Simulation summary

Fe₄Rh₂Ir₃ (C2/m), 193Ir Mössbauer spectrum / DFT-r2SCAN / ⟨δ⟩ relative to Ir metal 0.70 mm/s
TaIrS₄ (Pmn2₁), 193Ir Mössbauer spectrum / r2SCAN+rVV10 / ⟨δ⟩ relative to Ir metal -0.35 mm/s
Ti4Ir5Al (P4/mmm), 193Ir Mössbauer spectrum / DFT-r2SCAN / ⟨δ⟩ relative to Ir metal 1.04 mm/s
La₂Ir₅AlB₂ (P4/mbm), 193Ir Mössbauer spectrum / DFT-r2SCAN / ⟨δ⟩ relative to Ir metal -0.12 mm/s